We ran r²SCAN+U on Co1 Na1 O4 Ta1 (space group Pc) (remark: the magnetic order is undecided) and found that its net magnetic moment is 0.60 μB per formula unit.

We ran DFT (PBE) on TaCo2 (space group Fd-3m) and found that its total magnetic moment per formula unit is 0.33 μB.